{"compound": "C6H3N2SBr", "space_group": "P-1", "system": "H vacancy, site 2i at 0.16 0.39 0.13", "method": "r2SCAN+rVV10 with HSE06 band edges", "remark": "further charges may be stable", "unpaired electron number in the q = 0 state": 1, "unpaired electron number in the q = -1 state": 0.00}
{"compound": "LiBe₃AlC₂H₂", "space_group": "P6₃mc, hexagonal", "method": "HSE", "theoretical minimum direct band gap [eV]": 3.43}